Calculated properties

formula	symmetry	system	functional	remark	result
ordered Ga₀.₇₅Al₀.₂₅P	P4̄3m, No. 215	-	DFT (r2SCAN)	-	mean atomic volume 20.4 A^3/atom
wurtzite magnesium telluride	-	Te monovacancy	r2SCAN+rVV10 with HSE06 band edges	further charges may be stable	transition level (2+/0) above Ev 1.68 eV; transition level (2+/0) below Ec 1.69 eV; acceptor level (0/−) above Ev 2.83 eV; acceptor level (0/−) below Ec 0.54 eV